DFT results

monoclinic HfO6PdSr2 (No. 14) by DFT (r2SCAN) => average longitudinal optical (LO) phonon energy 63 meV
orthorhombic AgBaS3Y (No. 63) by DFT (r2SCAN) => average longitudinal optical (LO) phonon energy 30 meV
tetragonal BeCdSe2 (No. 122) by DFT (r2SCAN) => average longitudinal optical (LO) phonon energy 32 meV
trigonal Mo3S6Se2W (No. 156) by r2SCAN+rVV10 and r2SCAN => average longitudinal optical (LO) phonon energy 40 meV
monoclinic Ba3P14 (No. 14) by DFT (r2SCAN) => average longitudinal optical (LO) phonon energy 14 meV
triclinic Mg4N4Ti (No. 2) by DFT (r2SCAN) => average longitudinal optical (LO) phonon energy 80 meV
orthorhombic As4Ba3 (No. 43) by r2SCAN+rVV10 and r2SCAN => average longitudinal optical (LO) phonon energy 17 meV
SrSiN2 (P21/c) by DFT (r2SCAN) => average longitudinal optical (LO) phonon energy 54 meV
MgSiAsP (Cc) by DFT (r2SCAN) => average longitudinal optical (LO) phonon energy 49 meV